ordered Mg2Si0.25Sn0.75 (Pm-3m), Sn-site Ga (GaSn), 1 in every 6 substituted | LDA (remark: doubtful: it includes the strain energy of another functional's geometry) | ΔE_sub 0.40 eV
Ag2BeSiTe4 (I-4) | r2SCAN+rVV10 | convex hull distance ΔE_hull 4 meV atom⁻¹ | cohesive energy 3.31 eV atom⁻¹ | density 5.74 g/cm³ | ΔH_f (incl. SOC) -0.165 eV atom⁻¹
interface of Al0.1875Ga0.8125N with Al0.4375Ga0.5625N, coherently strained to (10−10)-oriented Al0.1875Ga0.8125N | HSE06 + spin-orbit coupling (remark: this method failed a lab check: barrier for holes) | valence band lineup (first layer measured from the second layer) 0.170 eV
Ru7B3 (11-20)/ScAlN2 (010) [wurtzite (10-10)] | r2SCAN+rVV10 (remark: this method failed a lab check: work of separation) | work of separation 3.00 J/m^2